First-principles data

At the r²SCAN level, ScAuGe (#186) shows a total magnetic moment of 0.00 μB/formula unit.
At the r²SCAN level, KPtTl (P4/nmm) shows a total magnetic moment of 0.00 μB/formula unit.
At the r²SCAN level, VFe2Co (#216) shows a total magnetic moment of 5.75 μB/formula unit.
According to GGA-PBEsol, Cs2MnF6 (#164) (remark: another spin order may be lower) has a total magnetic moment of 3.00 μB/formula unit.